Calculated properties

crystal  symmetry  theory  result
rhombohedral Ni<sub>3</sub>Cu  R-3m  PBEsol  electron phonon coupling lambda (carriers by spin, minority) 0.25; transport electron phonon coupling (carriers by spin, minority) 0.29
ZrTaSi  I4/mmm  r2SCAN+D3(BJ)  volume 17.9 Å³ per atom